First-principles data

Within DFT (PBE), TiRu<sub>2</sub>Be in Fm-3m, #225 is found to have a total spin moment of 0.00 μB/formula unit. Rb<sub>2</sub>BeSiO<sub>4</sub> in F-43m, #216 was studied in DFT (r2SCAN), where its total spin moment equals 0.00 μB/formula unit. Within DFT (r2SCAN), W<sub>2</sub>Re<sub>2</sub>Al<sub>3</sub> in I4/mmm, #139 is found to have a total spin moment of 0.00 μB/formula unit. Within DFT (r2SCAN), ScZrCd in I4mm, #107 is found to have a total spin moment of 0.00 μB/formula unit. RbCrF6 in R-3 was studied in r²SCAN+U (remark: the magnetic order is undecided), where its total spin moment equals 1.00 μB/formula unit. Ca3BN3 in P63/m was studied in hybrid DFT (HSE06), where its total spin moment equals 0.00 μB/formula unit. SbTe2 in P-3m1 was studied in r²SCAN+D4, where its total spin moment equals 0.00 μB/formula unit. FeRh<sub>5</sub> in Cmmm, #65 was studied in DFT (r2SCAN), where its total spin moment equals 0.00 μB/formula unit. Within DFT (r2SCAN), Ta<sub>3</sub>C<sub>2</sub> in R-3m, #166 is found to have a total spin moment of 0.00 μB/formula unit. Within DFT-LDA, EuMg<sub>2</sub>Bi<sub>2</sub> in P-3m1, #164 (remark: other calculations of this phase find no net moment) is found to have a total spin moment of 7.00 μB/formula unit. Within r²SCAN+rVV10, Zr6ZnBi2 in P-62m is found to have a total spin moment of 0.00 μB/formula unit. Within DFT (r2SCAN), Li<sub>2</sub>TaIr<sub>4</sub>Al in P4/mmm, #123 is found to have a total spin moment of 0.00 μB/formula unit. Within r²SCAN+rVV10, Zn<sub>2</sub>NiF<sub>6</sub> in P-31m, #162 is found to have a total spin moment of 0.00 μB/formula unit. Within DFT (r2SCAN), BeGeN2 in Pca21 is found to have a total spin moment of 0.00 μB/formula unit. Within DFT (r2SCAN), cubic HgF<sub>2</sub> is found to have a total spin moment of 0.00 μB/formula unit. Within PBE+U, Rb3FeO3 in C2/m is found to have a total spin moment of 0.00 μB/formula unit. Within DFT (r2SCAN), Zr<sub>3</sub>Co in Cmcm, #63 is found to have a total spin moment of 0.00 μB/formula unit. PtGa<sub>2</sub> in P-62m, #189 was studied in DFT (r2SCAN), where its total spin moment equals 0.00 μB/formula unit. Cs2ScRe(CN)6 in Fm-3m was studied in DFT (r2SCAN), where its total spin moment equals 0.00 μB/formula unit. Within DFT (r2SCAN), Zr<sub>2</sub>NiC<sub>2</sub> in I4/mmm, #139 is found to have a total spin moment of 0.00 μB/formula unit. Within PBEsol+SOC, Fe<sub>2</sub>Se<sub>3</sub> in R-3, #148 (remark: another spin order may be lower) is found to have a total spin moment of 1.83 μB/formula unit. LiMnTiBr<sub>6</sub> in C2, #5 was studied in r²SCAN+U+rVV10 (remark: the magnetic order is undecided), where its total spin moment equals 6.00 μB/formula unit. Within PBEsol+SOC, Fe<sub>5</sub>Ga in C2/m, #12 is found to have a total spin moment of 11.31 μB/formula unit. Within DFT (r2SCAN), TiTaN2 in R-3m is found to have a total spin moment of 0.00 μB/formula unit.